Calculated properties

[HSE06+D3(BJ)] Hf2SeS3 (Pm): volume of the conventional unit cell = 265.9 Å³, number of formula units Z = 2
[r2SCAN meta-GGA] Mo3Ga2N (P4_132): volume of the conventional unit cell (24 atoms) = 315.8 Å³, volume per atom = 13.16 Å³
[PET-OMAD-S (machine-learned potential)] La4Al3Cd (C2/m): volume of the conventional unit cell (Z = 2) = 413.4 Å³
[r2SCAN meta-GGA] Sc2Rh2Au (P4/mbm): volume of the conventional unit cell = 173.7 Å³, number of atoms in the cell = 10, volume per atom = 17.37 Å³